Calculated properties

According to r2SCAN meta-GGA, PtAuS2 [P2/m, no. 10] has a unit cell volume (8 atoms) of 157.2 Å³. At the MACE-MPA-0 (machine-learned potential) level, AgNbO3 [R-3c, no. 167] shows a unit cell volume (hexagonal axes) of 378.2 Å³ and a number of formula units Z of 6. According to r2SCAN meta-GGA, Cu [Fm-3m] has a unit cell volume (4 atoms) of 45.86 Å³. According to GGA-PBEsol, Li8TeSe3O16 [P2, no. 3] has a unit cell volume (28 atoms) of 281.5 Å³.